[r2SCAN+SOC] TcK2Br4Cl2 (space group C2/m): Br orbital moment for magnetization along [0.84 0 1] = 0.001 μB, Cl orbital moment for magnetization along [0.84 0 1] = 0.001 μB
[r2SCAN+SOC] Cs2AgCrI6 (space group Fm-3m): orbital moment of Cr for c-axis magnetisation = 0.051 μB, local orbital moment on Cr for spin quantisation along the a axis = 0.048 μB
[r2SCAN+SOC] Ru5CrTa2B2 (space group P4/mbm): orbital moment of Ta for c-axis magnetisation = 0.000 μB, local orbital moment on Ta for spin quantisation along the a axis = -0.004 μB, local orbital moment on Cr for spin quantisation along the a axis = -0.005 μB
[r2SCAN+SOC] FeNiRhZn (space group F-43m): local orbital moment on Fe for spin quantisation along the a axis = 0.047 μB, local orbital moment on Ni for spin quantisation along the a axis = 0.043 μB, local orbital moment on Rh for spin quantisation along the a axis = 0.029 μB
[r2SCAN+SOC] Co2Mn5Cr (space group I4/mmm): orbital moment of Co for c-axis magnetisation = 0.045 μB
[r2SCAN+SOC] AlFeW (space group I4mm): μ_orb of Fe (spins ∥ [1 −1 0]) = 0.075 μB, orbital moment of W for c-axis magnetisation = -0.003 μB, orbital moment of Fe for c-axis magnetisation = 0.068 μB
[r2SCAN+SOC] CuFeNb6 (space group I4/mmm): orbital moment of Fe for c-axis magnetisation = 0.050 μB, orbital moment of Cu for c-axis magnetisation = 0.003 μB, local orbital moment on Fe for spin quantisation along the a axis = 0.052 μB, local orbital moment on Cu for spin quantisation along the a axis = 0.006 μB
[r2SCAN+SOC] CrNi2Rh (space group P4/mmm): orbital moment of Ni for c-axis magnetisation = 0.045 μB, local orbital moment on Ni for spin quantisation along the a axis = 0.041 μB
[r2SCAN+SOC] VC10N2H8F3 (space group I222): orbital magnetic moment of vanadium with spins along the b axis = -0.041 μB, local orbital moment on V for spin quantisation along the a axis = -0.031 μB
[r2SCAN+SOC] Ga8Co4La (space group I4/mmm): orbital moment of Co for c-axis magnetisation = 0.061 μB, local orbital moment on Co for spin quantisation along the a axis = 0.068 μB
[r2SCAN+SOC] Cu3Ni4Fe (space group I4/mmm): orbital moment of Ni for c-axis magnetisation = 0.038 μB, local orbital moment on Ni for spin quantisation along the a axis = 0.040 μB
[r2SCAN+SOC] Na2CuF6 (space group P21/c): Cu orbital moment for magnetization along [1 0 0.18] = 0.015 μB, orbital magnetic moment of copper with spins along the b axis = 0.025 μB
[r2SCAN+SOC] Zn2FeHf (space group Cmcm): orbital magnetic moment of zinc with spins along the b axis = -0.002 μB, orbital moment of Fe for c-axis magnetisation = 0.077 μB, orbital moment of Zn for c-axis magnetisation = 0.001 μB
[r2SCAN+SOC] Al2CuRh4Mn (space group P4/mmm): orbital magnetic moment of rhodium with spins along the b axis = -0.004 μB, orbital moment of Rh for c-axis magnetisation = -0.004 μB
[r2SCAN+SOC] Al4NiFe3 (space group P2/m): orbital magnetic moment of nickel with spins along the b axis = 0.006 μB
[r2SCAN+SOC] ZrCoNiIn (space group F-43m): local orbital moment on Zr for spin quantisation along the a axis = -0.004 μB, local orbital moment on Co for spin quantisation along the a axis = 0.055 μB, local orbital moment on Ni for spin quantisation along the a axis = 0.032 μB